{"formula": "zirconium(IV) oxide (ZrO₂)", "sg": "No. 12", "case": "neutral zirconium-site vacancy (site 2 of 2), 36 atoms/cell", "xc": "HISS", "remark": "doubtful", "theoretical maximum bandgap in the neighbourhood of the Fermi energy [eV]": 3.333, "experiment": "ZrO2 (phase not stated): band gap 5.8 eV (gate oxide)"}